Simulation summary

## dialuminum triselenide (Al2Se3) (Cc, monoclinic)
r2SCANh results
total spin moment: 0.00 μB/formula unit

## BeMnS2 (I-42d, tetragonal)
HSE06 results
total spin moment: 0.00 μB/formula unit

## Li3FeF6 (C2/m)
r2SCAN+U results
remark: the magnetic order is undecided
total spin moment: 5.0 μB/formula unit

## BCsI4 (F-43m, cubic)
r2SCAN+rVV10 results
total spin moment: 0.00 μB/formula unit

## Y2NiBC2 (P4/nmm)
r²SCAN results
total spin moment: 0.00 μB/formula unit

## Cu3VZr2 (R-3m, rhombohedral)
WC results
remark: another spin order may be lower
total spin moment: 1.01 μB/formula unit

## LiRhH (P4/mmm)
r²SCAN results
total spin moment: 0.21 μB/formula unit

## CoFeNiV (Pmmm, orthorhombic)
WC results
remark: doubtful
total spin moment: 1.82 μB/formula unit

## V7Ni6C8 (P6/m)
PBE results
remark: another spin order may be lower
total spin moment: 2.65 μB/formula unit

## IrPPtSn (I4mm, tetragonal)
r²SCAN results
total spin moment: 0.00 μB/formula unit

## CsHf4N5 (P63/mmc, hexagonal)
r2SCAN+rVV10 results
total spin moment: 0.00 μB/formula unit

## GaGd4Ni (F-43m, cubic)
PBE+U results
remark: another spin order may be lower
total spin moment: 29.93 μB/formula unit

## AlPtSi (P42/mmc, tetragonal)
r²SCAN results
total spin moment: 0.00 μB/formula unit

## N2SmU (R-3m, rhombohedral)
r²SCAN results
remark: 4f moments left out
total spin moment: 0.00 μB/formula unit

## Cl6Li2Te (P-31m, trigonal)
r2SCAN+rVV10 results
total spin moment: 0.00 μB/formula unit

## Al2LuO6Y (Ibca, orthorhombic)
r²SCAN results
total spin moment: 0.00 μB/formula unit

## FeGe2Ni2 (Cm, monoclinic)
r²SCAN results
remark: the magnetic order is undecided
total spin moment: 2.17 μB/formula unit

## InP3Sr3 (Pnma, orthorhombic)
r²SCAN results
total spin moment: 0.00 μB/formula unit

## NbCoB2 (Pnma)
r²SCAN results
total spin moment: 0.00 μB/formula unit

## Be3F9NaNi (P-6c2, hexagonal)
PBE+U results
remark: another spin order may be lower
total spin moment: 2.00 μB/formula unit

## CoCsP (P4/nmm, tetragonal)
r2SCAN+rVV10 results
total spin moment: 0.58 μB/formula unit

## Mn3Se2 (P4mm)
PBEsol results
remark: another spin order may be lower
total spin moment: 5.85 μB/formula unit

## BaFeLaO6Ta (Cm, monoclinic)
HSE12s results
remark: another spin order may be lower
total spin moment: 4.0 μB/formula unit

## ErPt2Zn3 (P6/mmm, hexagonal)
PBEsol+SOC results
remark: another spin order may be lower
total spin moment: 2.40 μB/formula unit